Simulation summary

Ca2Ni4Ge3P in P4mm
functional: DFT-r2SCAN
reflectance dip wavelength: 600 nm
reflectance R(λ_dip): 34 %

CaMgCu4 in F-43m
functional: DFT-r2SCAN
reflectance dip wavelength: 420 nm
reflectance R(λ_dip): 41 %